Computed values

TiNbCo₅Ni (Pmm2)
functional: LDA
remark: doubtful
unit-cell volume (Z = 1): 87.83 Å³

SrPd₃ (R3̄m)
functional: r²SCAN
volume of the conventional unit cell (hexagonal axes): 696.2 Å³
number of atoms in the cell: 36

YSc₄InN₆ (C2)
functional: SevenNet-l3i5 (machine-learned potential)
unit cell volume (24 atoms): 297.2 Å³

YZrB4 (P6/mmm)
functional: mBEEF
cell volume: 66.11 Å³
number of formula units Z: 1